Computed values

- MgAuInSe₂ (space group No. 156): r2SCAN+rVV10 heat of formation -0.68 eV per atom
- Ti₃O₅(OH)₂ (space group No. 12), negative charge carriers (e⁻): r2SCAN + spin-orbit coupling largest ratio of power factor to scattering time at room temperature 10 ×10¹⁰ W/(m K² s), largest ratio of power factor to scattering time at 600 K 17 ×10¹⁰ W/(m K² s), largest ratio of power factor to scattering time at 900 K 18 ×10¹⁰ W/(m K² s)
- Cu₂SnSiAs₄ (space group No. 82): DFT-r2SCAN absolute value of eQV_zz/h at the arsenic nucleus 83.8 MHz, maximum arsenic nuclear quadrupole resonance (NQR) frequency 47.3 MHz
- Zn2Te3O8 (space group C2/c): DFT-r2SCAN static relative permittivity εr screening a point charge 15.6
- AgHg₂BSe₄ (space group No. 82), -0.8% biaxial strain in the (001) plane: DFT-r2SCAN energy difference ΔE with respect to the unstrained lattice 0.572 meV/atom, ⟨σ∥⟩ (tension positive) -0.480 GPa
- C₁₂H₁₄Cl₂N₂Zn (space group No. 15): r2SCAN+rVV10 absolute value of eQV_zz/h at the zinc nucleus 6.10 MHz, maximum zinc nuclear quadrupole resonance (NQR) frequency 1.70 MHz, principal component of the electric field gradient at the chlorine site 10.1 ×10²¹ V/m², asymmetry parameter η of the Cl EFG tensor 0.35, absolute value of eQV_zz/h at the chlorine nucleus 20.0 MHz, maximum chlorine nuclear quadrupole resonance (NQR) frequency 10.2 MHz
- hexagonal TiB₂ (0001) deposited on hexagonal AlN (0001)A: r2SCAN+rVV10 minimum atom–atom distance between film and substrate 1.95 Å, interface dipole (ID) -0.389 eV
- Ba₂CuO₂I₂ (space group No. 139): DFT-HSE06 theoretical smallest direct gap 1.95 eV
- NiV2Te2O10 (space group P-1): r2SCAN+U mean combined spin moment of each Ni atom and the polarization it induces 2 μB
- MnFeN₂ (space group No. 160): DFT-r2SCAN ε2^inter(3 eV) 11, ε2^inter(5 eV) 6.0
- InAl₇PAs₇ (space group No. 8), neutral P on the As site (site 4 of 5), 32-atom cell: DFT-r2SCAN mean radial displacement of the defect's first coordination shell (positive outward) -0.051 Å, largest displacement magnitude among host-lattice atoms 0.064 Å
- LiPtRhO₄ (space group No. 74): DFT-r2SCAN heat of formation -1.14 eV per atom
- MgCu₁₄Ga (space group No. 38): DFT-r2SCAN unscreened plasma frequency 6.58 eV, √⟨v_F²⟩ 8.04 ×10⁵ m/s, ρ0 × λ 9.89 ×10⁻¹⁶ Ω m², minimum plasma frequency 6.57 eV, largest principal value of ωp 6.60 eV, resistivity scaling figure of merit ρλ for the best axis 9.85 ×10⁻¹⁶ Ω m²
- SrCo7F16 (space group Fm-3m): r2SCAN+U G 36 GPa, modulus of elasticity in tension 99 GPa
- ScSnO₂ (space group No. 166), (011̄2) surface plane, outermost layer O, subsurface ScSn: DFT-r2SCAN direction-averaged surface stress (tensile positive) 0.7 N/m
- SbClF₆ (space group No. 12), (111̄) surface plane: r2SCAN+rVV10 valence band maximum below the vacuum level 9.35 eV
- SnSbBS₄ (space group No. 4): r2SCAN and r2SCAN+rVV10 maximum Pockels coefficient r_max 11.2 pm/V, (n³r)_max 180 pm/V, max. EO figure of merit n³r/εr (εr parallel to the field) 6.12 pm/V
- Tl₃InCr₂Se₆ (space group No. 12): r2SCAN+rVV10 orbital-resolved DOS at EF for Tl 6s (eV⁻¹ per Tl atom) 0.014, orbital-resolved DOS at EF for Tl 6p (eV⁻¹ per Tl atom) 0.036, orbital-resolved DOS at EF for In 5s (eV⁻¹ per In atom) 0.017, orbital-resolved DOS at EF for In 5p (eV⁻¹ per In atom) 0.001, orbital-resolved DOS at EF for Cr 3d (eV⁻¹ per Cr atom) 0.074, orbital-resolved DOS at EF for Se 4p (eV⁻¹ per Se atom) 0.036
- Li4MoO5 (space group P-1): DFT-HSE06 optical dielectric constant 3.82, RI 1.95, optical anisotropy Δn 0.117, sub-bandgap reflectance 0.104, electronic polarisability 10.2 Å³ per formula unit
- Ba₂RhTaO₆ (space group No. 194), at 300 K: DFT-r2SCAN phonon thermal conductivity (κph) 4.8 W m⁻¹ K⁻¹, kL (no isotope scattering) 4.9 W m⁻¹ K⁻¹, lattice thermal conductivity of a polycrystal with 100 nm grains 3.4 W m⁻¹ K⁻¹, thermal diffusivity α (lattice only) 2.0 mm²/s, isochoric heat capacity per unit volume 2.41 MJ/(m³ K), anharmonic linewidth/frequency (heat-capacity-weighted, %) 1.3
- La₄Au₃In (space group No. 25): DFT-r2SCAN unscreened plasma frequency 3.14 eV, √⟨v_F²⟩ 3.70 ×10⁵ m/s, ρ0 × λ 19.9 ×10⁻¹⁶ Ω m², minimum plasma frequency 2.16 eV, largest principal value of ωp 3.93 eV, resistivity scaling figure of merit ρλ for the best axis 13.4 ×10⁻¹⁶ Ω m²
- HfNbPd (space group P4/nmm): PET-OMat-S (machine-learned potential) single-crystal elastic constant C44 30.92 GPa, VRH Poisson's ratio 0.369, longitudinal acoustic velocity (polycrystalline average) 4.040 km s⁻¹, transverse wave speed cT in a polycrystalline solid 1.840 km s⁻¹, θD from elastic constants 234.0 K
- B1 CdO, -3% uniaxial strain along [001]: DFT-r2SCAN mean density of states in a window of roughly ±0.2 eV centred on EF 0.030 states/eV per atom, energy difference ΔE with respect to the unstrained lattice 5.901 meV/atom, axial stress under uniaxial loading (tensile positive) -4.995 GPa
- behierite (TaBO₄), temperature: 300, grain: 1000: DFT-r2SCAN phonon thermal conductivity κph in the direction where it is highest, from the Boltzmann equation with r2SCAN at room temperature 52.11 W m⁻¹ K⁻¹, lattice contribution to the thermal conductivity at room temperature (directional average, single isotope per element, r2SCAN + BTE) 46.30 W m⁻¹ K⁻¹, relative weight of four-phonon processes in the scattering of heat-conducting phonons at room temperature (r2SCAN Boltzmann transport) 2.2 %, Λ50 at room temperature (phonon BTE, r2SCAN) 188.1 nm, aa component of the lattice thermal conductivity tensor at room temperature (BTE with r2SCAN force constants) 43.16 W m⁻¹ K⁻¹, lattice thermal conductivity along the b axis at room temperature (BTE, r2SCAN) 43.16 W m⁻¹ K⁻¹